Simulation summary

Q: What does r²SCAN+rVV10 give for C18H16N2 in No. 14?
A: The mean Bader charge (C) is 0.10 e, the mean Bader charge (H) is 0.05 e and the mean Bader charge (N) is -1.35 e.

Q: What does r²SCAN+rVV10 give for PaHICl in No. 160?
A: The mean Bader charge (Pa) is 1.92 e, the mean Bader charge (H) is -0.62 e, the mean Bader charge (I) is -0.56 e and the mean Bader charge (Cl) is -0.73 e.